We ran HSE06 on TiAl3 (space group P4/mmm) and found that its volume of the unit cell is 65.28 Å³ and its number of formula units Z is 1.

When La2MnAs2S (space group Cmcm) is calculated with r2SCAN, the volume of the unit cell (24 atoms) is 616.6 Å³.

When Au4Zn (space group C2/m) is calculated with r2SCAN, the unit cell volume is 507.0 Å³ and the number of formula units Z is 6.

We ran PBE+D3(BJ) on NbS2 (space group P63/mmc) and found that its conventional cell volume (6 atoms) is 108.9 Å³ and its volume per atom is 18.16 Å³.